DFT results

Pd2Cs4Te3Se (Pm, #6) by HSE06 (remark: doubtful: the cell and its end members may not have kept one structure) -> energy of mixing from Cs2PdTe2 and Cs2PdSe2 in the Pbam structure 6.696 meV/atom